DFT results

Compound & Space group & Functional & Result \\
\hline
ThRh & Cmcm & GGA-PBE & volume of the unit cell (8 atoms) 187.0 Å³ \\
K2AgAuS2 & Pmmn & PET-OMat-S (machine-learned potential) & cell volume V (12 atoms) 311.7 Å³ \\
Ag1 Sc1 Zn2 & Fm$\bar{3}$m, cubic & GGA-PBEsol & cell volume V (16 atoms) 254.7 Å³ \\
C3 Ga1 V4 & P6$_{3}$/mmc, hexagonal & r2SCAN meta-GGA & volume of the unit cell (Z = 2) 165.3 Å³ \\